DFT results

Formula  Functional  Result
W(110)/wolframite-type ZnWO4(010) interface  r2SCAN+rVV10  interfacial distance 1.65 Å
Pt(111)/C(0001) (graphite type) interface  r2SCAN+rVV10  interfacial distance 3.43 Å
Ir(111)/rhenium trioxide-type ReO3(110) interface  r2SCAN+rVV10  interfacial distance 2.03 Å
Ni(001)/Ti-terminated orthorhombic perovskite-type CaTiO3(010) interface  r2SCAN+rVV10  interfacial distance 1.62 Å
TiN(001)/ZrO2(111) (baddeleyite type) interface  r2SCAN+rVV10  interfacial distance 1.93 Å
IrTe2/monolayer GaTe contact  r2SCAN+rVV10  interlayer distance 3.50 Å; WF of the contact 5.11 eV
NiAl(110)/ZrO2-terminated cubic perovskite-type BaZrO3(001) interface  r2SCAN+rVV10  interfacial distance 2.20 Å
Pt(111) on GaN(10−10) (wurtzite structure)  r2SCAN+rVV10  interfacial distance 2.13 Å
Cu(111)/zinc blende-type BAs(110) interface  r2SCAN+rVV10  interfacial distance 1.83 Å
Rh(111) on WO3(−101) (monoclinic tungsten trioxide structure)  r2SCAN+rVV10  interfacial distance 1.63 Å
Pt(001)/B-type pentoxide-type Ta2O5(111) interface  r2SCAN+rVV10  interfacial distance 1.81 Å
Sn(100) on SrO(110) (rock salt structure)  r2SCAN+rVV10  interfacial distance 2.51 Å
CuZn(110) on LaInO3(100) (orthorhombic perovskite structure)  r2SCAN+rVV10  interfacial distance 2.14 Å
NiAl(110)/delafossite-type PdCoO2(01−12) interface  r2SCAN+rVV10  interfacial distance 1.56 Å
Ca(001)/C(0001) (graphite type) interface  r2SCAN+rVV10  interfacial distance 2.31 Å
Ni(111)/Ca-terminated orthorhombic perovskite-type CaTiO3(010) interface  r2SCAN+rVV10  interfacial distance 2.18 Å
Pd(111)/TiO2-terminated cubic perovskite-type SrTiO3(001) interface  r2SCAN+rVV10  interfacial distance 2.25 Å
Ta(110) on BaO-ended BaZrO3(001) (cubic perovskite structure)  r2SCAN+rVV10  interfacial distance 2.44 Å
La(111)/rhombohedral trifluoride-type AlF3(11−20) interface  r2SCAN+rVV10  interfacial distance 1.56 Å
IrTe2/monolayer TiS3 contact  r2SCAN+rVV10  interlayer distance 3.26 Å; WF of the contact 5.16 eV
Ir(001)/scheelite-type CaWO4(001) interface  r2SCAN+rVV10  interfacial distance 1.87 Å
Au(111)/SiC(11−20) (4H type) interface  r2SCAN+rVV10  interfacial distance 2.09 Å
Ir(111)/B-type pentoxide-type Nb2O5(110) interface  r2SCAN+rVV10  interfacial distance 2.12 Å
Cd(0001) on CaO(110) (rock salt structure)  r2SCAN+rVV10  interfacial distance 2.65 Å